Simulation summary

Task: estimate the r2SCAN+U result for V₆SnO₁₂ in I4/m.
Answer: unit-cell volume (Z = 4) 860.3 Å³

Task: estimate the r2SCAN+SOC result for W3Si4 in I4/mmm.
Answer: unit-cell volume (Z = 2) 192.3 Å³

Task: estimate the HSE06+D3(BJ) result for Sn4S7Te in Pm.
Answer: unit-cell volume 274.8 Å³ and number of formula units Z 1

Task: estimate the DFT-r2SCAN result for Mn₂LaSiP in I4mm.
Answer: unit-cell volume 179.3 Å³ and number of formula units Z 2

Task: estimate the MACE-MPA-0 (machine-learned potential) result for In4AlP4Sb in R3m.
Answer: unit-cell volume (hexagonal axes, 30 atoms) 807.7 Å³

Q: What does PET-OMat-S (machine-learned potential) give for Hf2Mo2C3N in Pmmm?
A: The unit-cell volume is 91.14 Å³ and the number of formula units Z is 1.

Q: What does DFT-r2SCAN give for Ga₇BP₈ in Pm?
A: The unit-cell volume (16 atoms) is 303.8 Å³.

Task: estimate the DFT-PBEsol result for Sn₂PdAgAu₄ in R3m.
Answer: unit-cell volume (hexagonal axes) 433.1 Å³ and number of atoms in the cell 24

Task: estimate the DFT-r2SCAN result for Y2MnSi2 in C2/m.
Answer: unit-cell volume (20 atoms) 404.0 Å³

Q: What does MS-B86bl give for NiRu₂W₃ in P4/mmm?
A: The unit-cell volume (Z = 1) is 84.94 Å³ and the volume per atom is 14.16 Å³.

Task: estimate the MACE-MPA-0+D3(BJ) (machine-learned potential) result for Zn₂SbPI₂ in Pm.
Answer: unit-cell volume 177.5 Å³ and number of formula units Z 1

Task: estimate the r2SCAN+rVV10 result for TlTeS in P1.
Answer: unit-cell volume (6 atoms) 180.3 Å³

Q: What does DFT-r2SCAN give for SnLaNaSe₄ in P2₁?
A: The unit-cell volume (14 atoms) is 440.2 Å³.

Q: What does rigid-ion Morse (force field) give for ZnMg₂O₃ in P-3m1?
A: The unit-cell volume is 56.20 Å³ and the number of atoms in the cell is 6.

Task: estimate the DFT-PBEsol result for ordered Cd₀.₂₅Mg₀.₇₅S in Pmm2.
Answer: unit-cell volume 184.5 Å³, number of atoms in the cell 8 and volume per atom 23.06 Å³

Q: What does HSE06+D3 give for InGa2Se3 in C2/m?
A: The unit-cell volume is 642.2 Å³ and the number of formula units Z is 4.

Q: What does vdW-DF-cx give for ordered AlAs₀.₂₅Sb₀.₇₅ in I-42m?
A: The unit-cell volume is 444.9 Å³, the number of atoms in the cell is 16 and the volume per atom is 27.80 Å³.

Task: estimate the DFT-r2SCAN result for MgB2C2 in Cmce.
Answer: unit-cell volume (Z = 16) 760.8 Å³

Task: estimate the DFT-r2SCAN result for V2MoSi2 in P4/mbm.
Answer: unit-cell volume (Z = 2) 134.0 Å³

Task: estimate the OFR2 result for CsSbTe₂ in R3m.
Answer: unit-cell volume (hexagonal axes) 459.7 Å³ and number of formula units Z 3

Q: What does BEEF-vdW give for Y₅As₄Te in Immm?
A: The unit-cell volume is 516.0 Å³ and the number of atoms in the cell is 20.

Task: estimate the r2SCAN+rVV10 result for C12H8Cl2FeN4 in P21/c.
Answer: unit-cell volume 615.1 Å³ and number of formula units Z 2

Task: estimate the vdW-DF-cx result for rutile GeO₂.
Answer: unit-cell volume (Z = 2) 56.64 Å³

Task: estimate the PET-OMat-S (machine-learned potential) result for rutile (TiO₂).
Answer: unit-cell volume 64.20 Å³ and number of atoms in the cell 6